Simulation summary

orthorhombic Co5Pd3 [Amm2] by SevenNet-0 (machine-learned potential) => volume of the conventional unit cell 206.0 Å³, number of atoms in the cell 16